First-principles data

Lu2BiAlO6 [I4/m] was studied in GGA-PBEsol, where its conventional cell volume (Z = 2) equals 250.6 Å³.
Within GGA-PBEsol, Ga5Sb3Se3 [No. 25] is found to have a cell volume (11 atoms) of 304.2 Å³ and a volume per atom of 27.66 Å³.
Zr3PtNi2Zn3 [No. 189] was studied in SevenNet-0 (machine-learned potential), where its cell volume (Z = 1) equals 147.2 Å³ and its volume per atom equals 16.36 Å³.
Within r2SCAN+rVV10, Cs2KGeBr5 [No. 36] is found to have a unit cell volume (36 atoms) of 1322 Å³.
Within r2SCAN+D3(BJ)-ATM, Li4ClF3 [No. 221] is found to have a conventional cell volume of 83.00 Å³ and a number of atoms in the cell of 8.
Within RPBE, Ba2ZrTiO6 [P4/mmm] is found to have a volume of the unit cell of 144.2 Å³ and a number of atoms in the cell of 10.
Co4HfZrSi4 [No. 12] was studied in PET-OMat-S (machine-learned potential), where its cell volume equals 269.1 Å³ and its number of formula units Z equals 2.
YRhGa [No. 62] was studied in r2SCAN meta-GGA, where its unit cell volume (12 atoms) equals 226.2 Å³ and its volume per atom equals 18.85 Å³.
MgNiIrIn [No. 216] was studied in GGA-PBEsol, where its volume of the unit cell equals 240.6 Å³ and its number of formula units Z equals 4.
Within SevenNet-0 (machine-learned potential), Ca2Pd4SiGeBi2 [No. 38] is found to have a unit cell volume of 444.5 Å³, a number of formula units Z of 2 and a volume per atom of 22.22 Å³.
MgAg5 [No. 189] was studied in GGA-PBEsol, where its volume of the conventional unit cell (6 atoms) equals 101.1 Å³ and its volume per atom equals 16.84 Å³.
BaSrSn2Te4 [No. 10] was studied in GGA-PBEsol, where its unit cell volume (8 atoms) equals 282.4 Å³.
Within HSE06 hybrid DFT, Cd2MgHg2ZnS6 [No. 8] is found to have a unit cell volume (Z = 2) of 580.2 Å³.
Within r2SCAN meta-GGA, Mg4SSe2Te [No. 21] is found to have a unit-cell volume of 1290 Å³ and a number of atoms in the cell of 48.
Sc8CS3 [No. 166] was studied in r2SCAN meta-GGA, where its unit cell volume (hexagonal axes, 36 atoms) equals 720.4 Å³ and its volume per atom equals 20.01 Å³.
PtNi8 [No. 139] was studied in MEAM (force field), where its conventional cell volume (Z = 2) equals 205.1 Å³ and its volume per atom equals 11.39 Å³.
Mg4SiGeO8 [F-43m] was studied in GGA-PBEsol, where its unit cell volume (56 atoms) equals 546.5 Å³.
Cs4AsP5 [No. 8] was studied in HSE06 hybrid DFT, where its volume of the conventional unit cell equals 748.7 Å³ and its number of formula units Z equals 2.
Within r2SCAN+rVV10, BiSeBr [No. 62] is found to have a unit-cell volume of 363.2 Å³, a number of formula units Z of 4 and a volume per atom of 30.27 Å³.
Within HSE12s, Pt2In3 [No. 164] is found to have a volume of the unit cell (Z = 1) of 99.96 Å³.
Within r2SCAN meta-GGA, Cs2KInBr3Cl [No. 6] is found to have a unit-cell volume of 327.9 Å³ and a number of atoms in the cell of 8.
Within GGA-PBE, MgGa [I41/a] is found to have a unit-cell volume of 630.4 Å³, a number of atoms in the cell of 32 and a volume per atom of 19.70 Å³.
Within SOGGA, La3In3Se2S4 [No. 1] is found to have a unit-cell volume (12 atoms) of 326.4 Å³.
Within r2SCAN+rVV10, TbScCl6 [No. 102] is found to have a conventional cell volume of 428.0 Å³ and a number of formula units Z of 2.